- TcGaGe (Cmcm): PBEsol net moment 0.00 μB/formula unit
- Ta3Nb2Fe (Cmmm): HSE06 (remark: another spin order may be lower) magnetic moment per formula unit 1.01 μB
- hexagonal rubidium manganese trichloride (P6_3/mmc): r²SCAN+U magnetic moment per formula unit 0.00 μB
- Ni2SeS (P-6m2): r2SCAN total magnetic moment 0.00 μB per formula unit
- Ta5Ru6Cu (Immm): r2SCAN magnetic moment 0.00 μB/formula unit
- Ca3NiTa2O9 (P-3m1): r2SCAN (remark: another spin order may be lower) total spin moment 2.00 μB/formula unit
- Re4Rh3Ge (P-6m2): r2SCAN total spin moment 0.00 μB/formula unit
- Sb2Br9 (P-3m1): r²SCAN+rVV10 total spin moment per formula unit 0.00 μB
- Ti3BeB5 (Amm2): r2SCAN total magnetic moment 0.00 μB per formula unit
- Co6Ge5 (C2/m): r2SCAN total spin moment 2.65 μB per formula unit
- Sr3MnN3 (P63/m): HISS (remark: another spin order may be lower) total magnetic moment per formula unit 2.00 μB
- BeAl2SiN4 (Pc): r²SCAN+rVV10 magnetic moment per formula unit 0.00 μB